DFT results

Crystal	Symmetry	Method	Remark	Total spin moment [μB per formula unit]
Ba2ZrMnO6	Fm-3m	r2SCAN	not the ground state	3.0
Al3TiZr2	No. 123	r2SCAN	-	0.00